[r2SCAN meta-GGA] Ti7InAl2B8Sb (space group P3m1): volume = 12.5 Å³ per atom
[r2SCAN+rVV10 and r2SCAN] In5P3S3 (space group Pmm2) (remark: signs depend on the cell's orientation): piezoelectric strain coefficient (d15) = -4.2 pC/N, piezoelectric strain coefficient (d24) = -16.6 pC/N, piezoelectric strain coefficient (d31) = 1.1 pC/N, piezoelectric strain coefficient (d32) = -2.0 pC/N, piezoelectric strain coefficient (d33) = 0.9 pC/N
[r2SCAN+rVV10] RbBaPS4 (space group Pnma): bulk over shear modulus = 2.12, longitudinal sound speed = 3.47 km/s, transverse sound speed = 1.87 km/s, mean sound speed = 2.08 km/s, Debye temperature = 205 K, minimum lattice thermal conductivity = 0.44 W/(m K)
[r2SCAN+U] Tutton salt Rb2Mn(SO4)2·6H2O: energy above hull = 0.0 meV/atom, density = 2.50 g/cm³; vs measured: density = 2.459 g/cm³ (293 K)
[HSE06 hybrid DFT] NbVB2 (space group Amm2): transverse speed of sound in a polycrystal = 5.781 km/s, elastic Debye temperature = 877.8 K
[r2SCAN meta-GGA] BaHg4F12 (space group Im-3m): calculated band gap = 0.00 eV
[r2SCAN meta-GGA] cubic CdO2 (space group Pa-3): strongest infrared line = 223 cm-1, strongest infrared line's intensity = 361 km/mol, total infrared intensity = 692 km/mol, highest polar longitudinal frequency = 402 cm-1
[EAM (force field)] TiAg5 (space group P4/mmm): elastic constant C44 = 45.99 GPa, Poisson's ratio (Hill average) = 0.368, longitudinal speed of sound in a polycrystal = 3.914 km/s, transverse speed of sound in a polycrystal = 1.787 km/s, elastic Debye temperature = 231.9 K
[r2SCAN meta-GGA] Zr2Rh4Pd2B (space group I4/mmm): unscreened plasma energy of free electrons = 3.26 eV, least unscreened plasma energy over polarisations = 2.96 eV, lowest plasmon = 21.18 eV, sunlight absorbed by an opaque piece = 45 %, daylight through a 10 nm film = 15 %, width of hyperbolic range = 0.00 eV
[HSEsol] EuGe2-type BaSi2, biaxial ε∥ = -1.5%, (0001) plane: density of states within about 0.2 eV of the Fermi level = 0.218 states/eV per atom, mean Fermi velocity = 6.283 10⁵ m/s, energy relative to the unstrained cell = 5.588 meV/atom, mean in-plane stress, positive in tension = -2.439 GPa
[HSE06 hybrid DFT] InAl3As4 (space group P-43m): volume = 24.2 Å³ per atom
[r2SCAN with HSE06 band edges] cubic K2AgSb3O9 (space group #201), Ho substituting for Ag (remark: further charges may be stable; 4f levels left out): transition level above valence band (+2/+1) = 2.71 eV, transition level below conduction band (+2/+1) = 0.21 eV, transition level above valence band (+1/0) = 2.86 eV, transition level below conduction band (+1/0) = 0.05 eV